DFT results

Q: What does r²SCAN give for Li4O (space group P-3m1)?
A: The density is 1.06 g/cm³, the energy above competing phases is 15 meV/atom, the cohesive energy is 3.00 eV/atom and the states at Fermi level is 0.19 per eV per atom.

Q: What does optB86b-vdW give for Br6Ge2Pb (space group C2/m)?
A: The calculated band gap is 3.06 eV.

Q: What does r²SCAN give for VCo2Ir (space group P4/mmm)?
A: The quadrupole coupling size (Co) is 19.9 MHz and the highest NQR line (Co) is 4.10 MHz.

Task: estimate the r²SCAN result for AlNi4ZnZr2 (space group P-3m1) (remark: metallic, and in good metals electrons carry most of the heat).
Answer: electronic thermal conductivity by Wiedemann Franz at 300 K 29 W/(m K), bulk over shear modulus 2.67, longitudinal sound speed 5.69 km/s, transverse sound speed 2.85 km/s, mean sound speed 3.19 km/s, Debye temperature 391 K and minimum lattice thermal conductivity 1.1 W/(m K)

Task: estimate the r²SCAN result for IrMg6PtSr2 (space group Fm-3m).
Answer: mean Bader charge (Sr) 1.28 e, mean Bader charge (Mg) 1.26 e, mean Bader charge (Ir) -5.29 e and mean Bader charge (Pt) -4.82 e

Q: What does r2SCAN+rVV10 give for Se3Ta2 (space group C2/m)?
A: The states at the Fermi level per eV per atom of its element (Ta 5d) is 0.27 and the states at the Fermi level per eV per atom of its element (Se 4p) is 0.069.

Task: estimate the r²SCAN result for CTi3Tl (space group Pm-3m) (remark: metallic, and in good metals electrons carry most of the heat).
Answer: bulk over shear modulus 1.90, longitudinal sound speed 5.81 km/s, transverse sound speed 3.23 km/s, mean sound speed 3.60 km/s, Debye temperature 432 K and minimum lattice thermal conductivity 1.1 W/(m K)

Task: estimate the r²SCAN result for AsIn3S2 (space group Immm).
Answer: nearest neighbours (In–S) 2.75 Å and nearest neighbours (In–As) 2.81 Å